Computed values

* La4N2Te2Se (space group C2/m): r²SCAN+rVV10 CV at 50 K 86.4 J/(mol K), CV at 100 K 146.7 J/(mol K), CV at 200 K 189.9 J/(mol K), CV at 298 K 206.1 J/(mol K), CV at 600 K 219.6 J/(mol K), CV at 1000 K 222.3 J/(mol K)
* BaLaNi4Si2 (space group P-6m2): r²SCAN E_hull 29 meV atom⁻¹, cohesive energy per atom 4.78 eV atom⁻¹, DOS(EF) 0.65 per eV per atom, γ_bare 12.24 mJ/(mol K²), volumetric mass density 6.33 g/cm³
* beta-CrAsO4: r²SCAN+U CV at 50 K 9.6 J/(mol K), CV at 100 K 34.8 J/(mol K), CV at 200 K 78.0 J/(mol K), CV at 298 K 103.8 J/(mol K), CV at 600 K 133.8 J/(mol K), CV at 1000 K 143.4 J/(mol K) [measured: CrAsO4 (phase not stated): heat capacity = 119.1 J/(mol K) (298.15 K)]
* MgPt8 (space group I4/mmm): r²SCAN E_hull 16 meV atom⁻¹, cohesive energy per atom 5.53 eV atom⁻¹, DOS(EF) 0.91 per eV per atom, γ_bare 19.17 mJ/(mol K²), volumetric mass density 19.23 g/cm³, formation energy per atom including spin-orbit coupling -0.279 eV atom⁻¹
* La2MgSiO6 (space group R-3): r²SCAN entropy of lattice vibrations at 50 K 11 J/(mol K), entropy of lattice vibrations at 100 K 43 J/(mol K), entropy of lattice vibrations at 200 K 117 J/(mol K), entropy of lattice vibrations at 298 K 182 J/(mol K), entropy of lattice vibrations at 600 K 330 J/(mol K), entropy of lattice vibrations at 1000 K 451 J/(mol K)
* ScMoB4 (space group Immm): r²SCAN E_hull 35 meV atom⁻¹, cohesive energy per atom 6.48 eV atom⁻¹, DOS(EF) 0.31 per eV per atom, γ_bare 4.38 mJ/(mol K²), volumetric mass density 5.59 g/cm³
* La3ScO (space group Pm-3m): GGA-PBEsol wavenumber of the lowest-lying optical phonon at the Brillouin zone centre (negative if imaginary) 84.84 cm-1, average linear thermal expansion coefficient at room temperature 9.941 ×10⁻⁶ K⁻¹, mode-averaged Grüneisen parameter at room temperature 1.186, Cp (300 K) 122.40 J/(mol K), S at 298.15 K 195.40 J/(mol K)
* TiAgIn2 (space group P4/mmm): r²SCAN E_hull 63 meV atom⁻¹, cohesive energy per atom 3.22 eV atom⁻¹, DOS(EF) 0.43 per eV per atom, γ_bare 4.00 mJ/(mol K²), volumetric mass density 8.27 g/cm³